Simulation summary

r2SCAN meta-GGA predicts that Ru2HfSn [P4/mmm, tetragonal] has a ΔH_f of -0.62 eV/atom.
r2SCAN meta-GGA gives Gd3MgAlS7 [P63] a ΔH_f of -2.02 eV/atom.
r2SCAN meta-GGA gives Sc2BeB3 [P6/mmm] a ΔH_f of -0.63 eV/atom.
r²SCAN+D3(BJ) predicts that C10H8Cl2AuI2N2 [P-1, triclinic] has a ΔH_f of -0.07 eV/atom.
revTPSS predicts that Rb2LiAlF6 [P-3m1, trigonal] (remark: doubtful: it includes the strain energy of another functional's geometry) has a ΔH_f of -3.18 eV/atom.
r2SCAN meta-GGA predicts that YMg2ZnSn2 [Pmc21] has a ΔH_f of -0.35 eV/atom.
r²SCAN+U+rVV10 gives NaV2Br6 [C2/m, monoclinic] a ΔH_f of -1.25 eV/atom.
PET-MAD-S 1.6 (machine-learned potential) gives YZn2Ga2 [P4/nmm, tetragonal] a ΔH_f of -0.51 eV/atom.
r2SCAN meta-GGA gives Y2Pt3Si2 [Pbam, orthorhombic] a ΔH_f of -1.30 eV/atom.
r2SCAN meta-GGA gives Sc4NiRu [P4/mmm, tetragonal] a ΔH_f of -0.39 eV/atom.
HSE06 hybrid DFT gives W2Rh [Fd-3m, cubic] a ΔH_f of 0.42 eV/atom.
r2SCAN meta-GGA gives Zr2CuAl5 [Pbam, orthorhombic] a ΔH_f of -0.53 eV/atom.
SG4 gives As2S2Se [R-3m, rhombohedral] (remark: doubtful: it includes the strain energy of another functional's geometry) a ΔH_f of -0.08 eV/atom.
r2SCAN meta-GGA gives Hf7AgGa2 [P4/mmm, tetragonal] a ΔH_f of -0.21 eV/atom.
r²SCAN+U gives SrZnNpO5 [C2/c, monoclinic] a ΔH_f of -2.78 eV/atom.
r2SCAN meta-GGA predicts that TiCuGeSi [P4/nmm, tetragonal] has a ΔH_f of -0.39 eV/atom.